First-principles data

tetragonal DyBi2O4Br [P4/mmm, no. 123] by GGA-PBE (remark: other calculations of this phase find no net moment) => magnetic moment 5.00 μB/formula unit
monoclinic Hf3SnO8 [P2, no. 3] by r²SCAN+rVV10 => total spin moment 0.00 μB per formula unit
FeRh2In3 [P4/mmm] by GGA-PBEsol (remark: not the ground state) => magnetic moment 2.07 μB per formula unit
cubic HfMoTc2 [Fm-3m, no. 225] by r²SCAN => total spin moment 0.00 μB per formula unit